Simulation summary

trigonal Cs₃NaBe₂F₈ [P-3m1] by r2SCAN shifted to the HSE06 gap => refractive index at long wavelengths 1.46, electronic permittivity 2.13, refractive index at 589 nm 1.47, birefringence at long wavelengths 0.003, birefringence at 589 nm 0.003, Abbe number 97
monoclinic Ba₂ZnAsN [P2₁/m] by r2SCAN+rVV10 shifted to the HSE06 gap => refractive index at long wavelengths 2.81, electronic permittivity 7.89, refractive index at 589 nm 3.74, birefringence at long wavelengths 0.439, birefringence at 589 nm 0.868, onset of direct absorption at 1 per μm 1.67 eV
CaB₂O₄(I) by r2SCAN shifted to the HSE06 gap => refractive index at long wavelengths 1.63, electronic permittivity 2.66, refractive index at 589 nm 1.64, birefringence at long wavelengths 0.104, birefringence at 589 nm 0.108, Abbe number 71
tetradymite-type Sb₂Te₂Se by r2SCAN+rVV10 shifted to the HSE06 gap => refractive index at long wavelengths 5.40, electronic permittivity 29.2, refractive index at 589 nm 5.85, birefringence at long wavelengths 0.554, birefringence at 589 nm 1.667, onset of direct absorption at 1 per μm 0.72 eV
trigonal RbCrSnCl₆ [P312] by r2SCAN+U+rVV10 shifted to the HSE06 gap => refractive index at long wavelengths 1.84, electronic permittivity 3.38, refractive index at 589 nm 1.90, birefringence at long wavelengths 0.078, birefringence at 589 nm 0.095, Abbe number 17
triclinic C₁₆H₁₇IO₃ [P-1] by r2SCAN+rVV10 shifted to the HSE06 gap => refractive index at long wavelengths 1.73, electronic permittivity 3.00, refractive index at 589 nm 1.77, birefringence at long wavelengths 0.212, birefringence at 589 nm 0.236, Abbe number 31
orthorhombic YCuTe₂ [Pnma] by r2SCAN+rVV10 shifted to the HSE06 gap => refractive index at long wavelengths 3.18, electronic permittivity 10.1, refractive index at 589 nm 4.38, birefringence at long wavelengths 0.130, birefringence at 589 nm 0.564, onset of direct absorption at 1 per μm 1.68 eV
rhombohedral Rb₄YbI₆ [R-3c] by r2SCAN shifted to the HSE06 gap+SOC => refractive index at long wavelengths 1.72, electronic permittivity 2.97, refractive index at 589 nm 1.76, birefringence at long wavelengths 0.005, birefringence at 589 nm 0.008, onset of direct absorption at 1 per μm 3.03 eV